| Compound | Symmetry | Functional | Im ε_inter at ħω = 3 eV | Im ε_inter at ħω = 5 eV |
|---|---|---|---|---|
| tetragonal trizinc diantimonide | P4̄2₁m | r2SCAN | 25 | 8.6 |